Computed values

- LaFeSi [P4/nmm, No. 129]: r²SCAN volume of the conventional unit cell (6 atoms) 120.6 Å³, volume per atom 20.10 Å³
- Cu2MgGeSe4 [Pmn21, No. 31]: r²SCAN volume of the conventional unit cell (16 atoms) 362.2 Å³
- PbZnSeTe [P3m1]: PBEsol0+SOC volume of the conventional unit cell 382.1 Å³, number of formula units Z 3
- CrCo3 [P63/mmc, No. 194]: MEAM (force field) volume of the conventional unit cell (Z = 2) 88.82 Å³
- beta-lutetium pyrosilicate: PET-OMat-S (machine-learned potential) volume of the conventional unit cell (Z = 2) 279.2 Å³
- TiCoGe [Pnma]: r²SCAN volume of the conventional unit cell 162.9 Å³, number of atoms in the cell 12, volume per atom 13.57 Å³
- ScTi2FeO6 [R3]: r²SCAN volume of the conventional unit cell (hexagonal axes, Z = 3) 320.5 Å³
- Li3Cd20SbSe24 [R3, No. 146]: r2SCAN+rVV10 volume of the conventional unit cell (hexagonal axes) 4015 Å³, number of atoms in the cell 144, volume per atom 27.88 Å³
- Pr2B4O8ICl [P1, No. 1]: r2SCAN+rVV10 volume of the conventional unit cell 454.1 Å³, number of formula units Z 2, volume per atom 14.19 Å³
- Li2Zn3P2H2 [P1, No. 1]: r²SCAN volume of the conventional unit cell 1247 Å³, number of formula units Z 8
- Zr2Zn2AlIn3 [Fmmm]: PBEsol volume of the conventional unit cell 600.1 Å³, number of atoms in the cell 32
- Ba2CaLa5Ga12 [R-3m, No. 166]: r2SCAN+rVV10 volume of the conventional unit cell (hexagonal axes) 1657 Å³, number of atoms in the cell 60
- InAlSe3 [Cc, No. 9]: r²SCAN volume of the conventional unit cell 548.4 Å³, number of formula units Z 4, volume per atom 27.42 Å³
- Cu2HfCl6 [C2/c, No. 15]: r2SCAN+rVV10 volume of the conventional unit cell (36 atoms) 885.6 Å³
- Ga8Te3Se3S2 [Pm]: PBE+D3(BJ) volume of the conventional unit cell 412.9 Å³, number of atoms in the cell 16
- cubic K2TeCl6 [Fm-3m]: PBEsol volume of the conventional unit cell 1024 Å³, number of atoms in the cell 36
- TaNb2Mo13 [P4/mmm, No. 123]: HSE06 volume of the conventional unit cell (16 atoms) 252.2 Å³
- Ge2SiN4 [R3m, No. 160]: PET-OMat-S (machine-learned potential) volume of the conventional unit cell (hexagonal axes) 403.3 Å³, number of atoms in the cell 42, volume per atom 9.601 Å³
- MoW2O9 [P-3m1, No. 164]: r²SCAN volume of the conventional unit cell 163.9 Å³, number of formula units Z 1, volume per atom 13.65 Å³
- CsKCaBrI3 [Imm2, No. 44]: PBEsol volume of the conventional unit cell 620.2 Å³, number of formula units Z 2
- BaAc2ZnO5 [I4/mcm]: r²SCAN volume of the conventional unit cell (Z = 4) 593.3 Å³
- lithium nitrate [R-3c, No. 167]: PBE0 volume of the conventional unit cell (hexagonal axes) 291.0 Å³, number of atoms in the cell 30
- WBe16Sn7Ge8As32 [P-4, No. 81]: r²SCAN volume of the conventional unit cell 1339 Å³, number of atoms in the cell 64
- natisite-type Li2TiGeO5: r2SCAN+rVV10 volume of the conventional unit cell 191.0 Å³, number of atoms in the cell 18, volume per atom 10.61 Å³
- Ti2NiGe2 [Pm, No. 6]: r²SCAN volume of the conventional unit cell (Z = 16) 1233 Å³
- PtI2Br2 [P2/m]: rVV10 volume of the conventional unit cell 151.7 Å³, number of atoms in the cell 5, volume per atom 30.34 Å³
- cadmium metagermanate [R-3c, No. 167]: r²SCAN volume of the conventional unit cell (hexagonal axes, 30 atoms) 309.0 Å³
- SbOF [Cmcm]: PBE volume of the conventional unit cell 235.7 Å³, number of atoms in the cell 12, volume per atom 19.64 Å³
- Ta2Ga5Co [C222]: MACE-MPA-0 (machine-learned potential) volume of the conventional unit cell 242.1 Å³, number of atoms in the cell 16
- La3As4 [I-43d, No. 220]: PBEsol volume of the conventional unit cell (28 atoms) 711.5 Å³
- YRh3Ga2 [P6/mmm, No. 191]: mBEEF volume of the conventional unit cell (Z = 1) 100.1 Å³
- Cr2Ga2SeS5 [Cm, No. 8]: vdW-DF2 volume of the conventional unit cell 437.9 Å³, number of formula units Z 2